Simulation summary

r2SCAN+U gives hexagonal CaNiO3 (No. 194) a hole effective mass in the ab plane of 1.2 m₀ and a hole mass parallel to the c-axis of 3.0 m₀. DFT (r2SCAN) predicts that tetragonal Nb2Ni2In (No. 136) has a Vzz(Ni) of -1.88 ×10²¹ V/m², an EFG asymmetry (Ni) of 0.54, a size of the Ni NMR quadrupolar coupling CQ of 7.37 MHz, a highest Ni NQR frequency of 3.86 MHz, a Vzz(In) of 10.7 ×10²¹ V/m² and an EFG asymmetry (In) of 0.00. r2SCAN+rVV10 predicts that orthorhombic Y5Ni2Te2 (No. 63) has a Vzz(Te) of 4.27 ×10²¹ V/m² and an EFG asymmetry (Te) of 0.17. DFT (r2SCAN) predicts that rhombohedral Cs2CrTe3O12 (No. 166) has an electron DOS effective mass of 2.2 m₀, an effective density of states for electrons at T = 300 K of 8.3e+19 per cm³, an energy separation to the next conduction band of the same spin of 1.33 eV, an effective hole mass of 4.7 m₀, a m*_DOS,h of 4.6 m₀ and an effective density of states in the valence band at 300 K of 2.4e+20 per cm³. r2SCAN+rVV10 gives triclinic C9H10CuN6O (No. 2) a V/N of 9.5 Å^3/atom. r2SCAN+rVV10 gives amorphous Ga-Zn-Sn-O (cation ratio Ga:Zn:Sn = 63:32:5) (remark: a learned potential made the glass) an ε∞ of 3.70 and a static permittivity εs of 11.6. DFT (r2SCAN) predicts that tetragonal YPtSi3 (No. 107) has a 450 nm reflectance of 57 %, a 550 nm reflectance of 53 %, a 633 nm reflectance of 56 % and a 650 nm reflectance of 56 %. DFT (r2SCAN) gives monoclinic RhTi2Te4 (No. 12) a G-modulus of 38.9 GPa, an elastic modulus (E) of 97.7 GPa, a Poisson's ratio of 0.25, a volumetric mass density of 7.12 g cm⁻³, a bulk modulus (K) of 65.4 GPa and an elastic anisotropy index Aᵁ of 0.52. PET-OMat-S (machine-learned potential) gives monoclinic Y2Ni2Ga3 (No. 12) (+1.5% shear strain between [010] and [001]) a total energy per atom referenced to zero strain of 0.889 meV per atom and a τ_shear of 1.051 GPa. HISS gives orthorhombic Ga4AlInN6 (No. 65) (-1.6% uniaxial strain along [001]) a computed minimum direct band gap of 3.377 eV, a total energy per atom referenced to zero strain of 2.168 meV per atom and a uniaxial stress (+ tensile, − compressive) of -4.589 GPa. r2SCAN+rVV10 predicts that the (01-1) surface of triclinic (NO)(PF6) (nitrosyl hexafluorophosphate) (No. 1) has an E_surf of 0.18 J m⁻². r2SCAN and HSE06 gives orthorhombic Na3Eu(CO3)3 (No. 40) a wavenumber of the highest-lying longitudinal polar phonon of 1582 cm-1. DFT (r2SCAN) gives monoclinic Hg2MgZnSe4 (No. 5) a V/N of 26.9 Å^3/atom. DFT (r2SCAN) predicts that Sc6Co5Ga (Immm) has a number of electrons in occupied 3d states per Sc atom of 2.0, a centroid of the occupied Sc 3d PDOS (EF = 0) of -1.78 eV, a number of electrons in occupied 3d states per Co atom of 7.8, a centroid of the occupied Co 3d PDOS (EF = 0) of -1.91 eV, a number of electrons in occupied 4s states per Ga atom of 1.3 and a centroid of the occupied Ga 4s PDOS (EF = 0) of -6.64 eV. HSE06 + spin-orbit coupling gives conduction electrons in orthorhombic Ca4Bi6O13 (No. 38) a Seebeck coefficient (1e+18 cm⁻³ doping, 300 K) of -540 μV K⁻¹, a Seebeck coefficient (1e+19 cm⁻³ doping, 300 K) of -341 μV K⁻¹, a Seebeck coefficient (1e+20 cm⁻³ doping, 300 K) of -141 μV K⁻¹ and a Seebeck coefficient (1e+21 cm⁻³ doping, 300 K) of -22 μV K⁻¹. r2SCAN+rVV10 predicts that amorphous Si27Y10.5O48.1N14.4 (remark: a learned potential made the glass; this method failed its lab check; its conductivities tend to be low) has an Allen-Feldman thermal conductivity at 100 K of 0.392 W m-1 K-1, an Allen-Feldman thermal conductivity at 150 K of 0.548 W m-1 K-1, an Allen-Feldman thermal conductivity at 200 K of 0.659 W m-1 K-1, an Allen-Feldman thermal conductivity at 250 K of 0.740 W m-1 K-1, an Allen-Feldman thermal conductivity at 400 K of 0.885 W m-1 K-1 and an Allen-Feldman thermal conductivity at 500 K of 0.937 W m-1 K-1. hybrid DFT (HSE06) predicts that rhombohedral BaSr2Re2O9 (No. 166) has a computed minimum vertical gap between the valence and conduction bands of 0.20 eV. dielectric-dependent PBE0 predicts that amorphous Pr0.9Sc0.1O1.5 on monolayer MoS2 (remark: a learned potential made the glass; this method failed its lab check; 4f levels left out) has a computed insulator bandgap Eg of 4.958 eV. DFT (r2SCAN) gives VRh2Zn (Fm-3m) a 450 nm reflectance of 62 %, a 550 nm reflectance of 55 %, a 633 nm reflectance of 54 % and a 650 nm reflectance of 54 %. DFT (r2SCAN) gives hexagonal LaIr5 (No. 191) a free-carrier plasma energy without interband screening of 5.30 eV, a minimum principal-axis bare plasma energy ħω_p,min of 4.63 eV, a lowest plasmon excitation energy of 8.24 eV, a plasmonic quality factor −ε1/ε2 at 633 nm of 0.66, a solar absorptivity of the opaque material of 29 % and a luminous transmittance of a 10 nm thick film of 19 %. DFT (r2SCAN) gives orthorhombic Cu2HfSi (No. 63) a computed band gap of 0.00 eV. HSE06+D3(BJ) gives 2H-niobium disulphide (No. 194) (+1.2% biaxial strain in the (0001) plane) a lowest optical phonon frequency at Γ (imaginary shown as negative) of 44.82 cm-1. DFT (r2SCAN) predicts that tetragonal RuRh2Al3 (No. 123) has a Vzz(Ru) of 4.22 ×10²¹ V/m², an EFG asymmetry (Ru) of 0.00, a size of the Ru NMR quadrupolar coupling CQ of 46.9 MHz, a highest Ru NQR frequency of 14.1 MHz, a Vzz(Rh) of -1.84 ×10²¹ V/m² and an EFG asymmetry (Rh) of 0.00. DFT-PBEsol predicts that rhombohedral Sn3Ge2SiN8 (No. 160) (remark: doubtful: two programs disagree under PBEsol) has an E_form of -0.04 eV atom⁻¹. DFT (r2SCAN) predicts that LaFeIrSi2 (I-4m2) has a net spin moment of 0.00 μB/atom. DFT (r2SCAN) gives orthorhombic BiNiSe (No. 31) a slope of ln(magnetic moment) vs. ln(volume) of 6.93 and a bulk modulus (K) of 83.3 GPa. hybrid DFT (HSE06) predicts that tetragonal Pd2MoO6 (No. 136) has a computed minimum vertical gap between the valence and conduction bands of 1.12 eV. r2SCAN+rVV10 predicts that tetragonal Ba3TiS5 (No. 140) has a mean net atomic charge of Ba from Bader analysis of 1.49 e, a mean net atomic charge of Ti from Bader analysis of 1.77 e and a mean net atomic charge of S from Bader analysis of -1.25 e. DFT (r2SCAN) gives orthorhombic Ti3O3N2 (No. 36) (at 300 K) a lattice thermal conductivity κL in the a direction of 9.1 W m-1 K-1, a b-direction phonon thermal conductivity kph of 7.5 W m-1 K-1 and a κL along c of 8.5 W m-1 K-1. DFT (r2SCAN) predicts that tetragonal YBi2Cu2O4Se2 (No. 139) has a free-carrier plasma frequency of 1.84 eV, a root-mean-square Fermi velocity of 3.32 ×10⁵ m/s, a ρ0 × λ of 49.9 ×10⁻¹⁶ Ω m², a plasma frequency along the direction where it is lowest of 0.33 eV, a plasma frequency along the direction where it is highest of 2.24 eV and a figure of merit ρλ along the optimal transport axis of 33.7 ×10⁻¹⁶ Ω m². r2SCAN with HSE06 band edges gives RuAl in contact with ZnS(110) (remark: this method failed a lab check: a barrier's change between two contacts on one III–V crystal; this method failed a lab check: a barrier's change between two nitrides or other such compounds on Si or Ge) a φBn of 1.54 eV and a φBp of 1.82 eV. DFT-PBEsol predicts that SrPd4Si4 (I4/m) has an E_form of -0.71 eV atom⁻¹.